DFT results

DFT (PBEsol) predicts that D022 vanadium trialuminide (VAl3) has an entropy at 298.15 K of 83.08 J/(mol K).

PET-OMAD-S (machine-learned potential) predicts that tetragonal Cd₃SnTe₄ (cadmium tin telluride) (P4/mmm) has an entropy at 298.15 K of 405.92 J/(mol K).

PET-OMAD-S (machine-learned potential) predicts that tetragonal Hf₂CN (P4/mmm) has an entropy at 298.15 K of 83.40 J/(mol K).

DFT (PBEsol) predicts that 3R-CaGe2 (R-3m) has an entropy at 298.15 K of 101.67 J/(mol K).

DFT (PBEsol) gives tetragonal TaMo₂ intermetallic (I4/mmm) an entropy at 298.15 K of 89.31 J/(mol K).

DFT (PBEsol) gives hexagonal MoAl₅ intermetallic (P6₃22) an entropy at 298.15 K of 138.00 J/(mol K).

PET-OMAD-S (machine-learned potential) gives AlB2-type zirconium diboride (ZrB2) (under 5 GPa pressure) an entropy at 298.15 K of 37.02 J/(mol K). Experiment gives ZrB2 (P6/mmm) at ambient pressure a standard entropy of 35.9 J/(mol K) (298 K).